Computed values

crystal  symmetry  system  theory  surface relaxation Δz of the outer Ca atoms (relative to the slab center, outward positive) [Å]
Pd₂CaSi₂  I4/mmm, #139  (001) surface, half a layer of Ca termination above Si  r2SCAN  -0.28